Computed values

Compound  Symmetry  Functional  Remark  Result
MnCr2Se2O10  C2/m  PBE+U  -  volume of the unit cell 411.3 Å³; number of formula units Z 2
rutile-type IrO2  -  CHGNet 0.3.0 (machine-learned potential)  -  volume of the unit cell 65.89 Å³; number of formula units Z 2
cubic NiRhV6  Pm-3, no. 200  vdW-DF-cx  -  volume of the unit cell (Z = 1) 102.9 Å³
hexagonal CuLi2As  P6_3/mmc, no. 194  HSEsol  -  volume of the unit cell 116.7 Å³; number of atoms in the cell 8; volume per atom 14.58 Å³
face-centered cubic Ru  -  WC  -  volume of the unit cell 53.86 Å³; number of atoms in the cell 4; volume per atom 13.46 Å³
cubic InN  -  TPSS  -  volume of the unit cell (8 atoms) 128.2 Å³
Ti6In2P  P-62m  PET-OMat-S (machine-learned potential)  -  volume of the unit cell 160.3 Å³; number of formula units Z 1; volume per atom 17.81 Å³
MnCo2As2  R3m  r2SCAN+rVV10  -  volume of the unit cell (hexagonal axes, 30 atoms) 424.5 Å³
Sc3Te3Se  I4132  r2SCAN+rVV10  -  volume of the unit cell (Z = 8) 1473 Å³
trigonal Hg3S2Se  P-3m1, no. 164  DFT (PBE)  -  volume of the unit cell 135.6 Å³; number of formula units Z 1
tetragonal PtPd5Cr2  I4/mmm, no. 139  DFT (PBEsol)  not the ground state  volume of the unit cell 225.8 Å³; number of atoms in the cell 16
orthorhombic BiAgNa2  Cmcm, no. 63  SevenNet-0 (machine-learned potential)  -  volume of the unit cell (Z = 4) 451.5 Å³; volume per atom 28.22 Å³
orthorhombic Au6NbTa3  Amm2, no. 38  PET-OMAD-S (machine-learned potential)  -  volume of the unit cell 339.0 Å³; number of formula units Z 2
rhombohedral InAgSeTe  R3m, no. 160  MACE-MPA-0 (machine-learned potential)  -  volume of the unit cell (hexagonal axes) 386.9 Å³; number of formula units Z 3
CrCo3S6  R-3  MACE-MPA-0 (machine-learned potential)  -  volume of the unit cell (hexagonal axes, 30 atoms) 460.3 Å³
monoclinic Zn5Ir2La5  C2/m, no. 12  r2SCAN meta-GGA  -  volume of the unit cell (24 atoms) 597.6 Å³; volume per atom 24.90 Å³
trigonal ZnMg2As2  P3m1, no. 156  HSE06 hybrid DFT  -  volume of the unit cell (Z = 1) 100.8 Å³
half-Heusler ZrCoSb  F-43m  SevenNet-0 (machine-learned potential)  -  volume of the unit cell 231.3 Å³; number of atoms in the cell 12; volume per atom 19.27 Å³
monoclinic Al2GaInP2Sb2  Pm, no. 6  AM05  -  volume of the unit cell 205.9 Å³; number of formula units Z 1
antiperovskite Li3SeF  -  DFT (PBEsol)  -  volume of the unit cell 61.43 Å³; number of atoms in the cell 5; volume per atom 12.29 Å³
C54-TiSi2  -  DFT (PBEsol)  -  volume of the unit cell 332.2 Å³; number of atoms in the cell 24
rhombohedral BiI3  -  r2SCAN+rVV10  -  volume of the unit cell (hexagonal axes) 1030 Å³; number of formula units Z 6
tetragonal HfK2Cl6  I4/m, no. 87  r2SCAN+rVV10  -  volume of the unit cell 483.1 Å³; number of formula units Z 2; volume per atom 26.84 Å³
orthorhombic CoMn5  Cmmm, no. 65  MACE-MPA-0 (machine-learned potential)  -  volume of the unit cell (Z = 2) 132.4 Å³; volume per atom 11.03 Å³